{"compound": "monoclinic Ge5Si67As6", "space_group": "Cm, monoclinic", "system": "P(Si)", "method": "a hydrogen-like model (on r²SCAN's band mass)", "remark": "a hydrogen-like estimate", "dopant donor ionisation energy from the conduction-band edge [eV]": 0.03, "depth of the defect's deepest level from the nearer band edge [eV]": 0.03}